At the r2SCAN0 level, Al$_{3}$InAs$_{2}$Sb$_{2}$ [Pm] shows a calculated bandgap of 2.26 eV. According to r2SCAN, TiSrGe$_{3}$ [P6$_{3}$/mmc] has a calculated bandgap of 0.00 eV. At the HSE06 level, FeCdKCl$_{5}$ [C2/c] shows a calculated bandgap of 3.57 eV. According to r2SCAN, β′-molybdic oxide [P2$_{1}$/c] has a calculated bandgap of 1.88 eV. As measured, MoO3 (Pnma) has an optical gap of 3.05 eV (approximate). According to r2SCAN+D3(BJ), InS (indium monosulfide) [C2/m] has a calculated bandgap of 1.22 eV. Experimentally, InS (orthorhombic, Pnnm) has a band gap of 1.9 eV. At the HSE06 level, FeNiGdBaO$_{5}$ [P4mm] shows a calculated bandgap of 2.19 eV. At the HSE06 level, RuCoLi$_{4}$O$_{6}$ [C2] shows a calculated bandgap of 2.76 eV. At the r2SCAN+D4 level, an ultrathin sheet of InSiTe$_{3}$ [P$\bar{3}$1m] (1 layer) shows a calculated bandgap of 1.14 eV.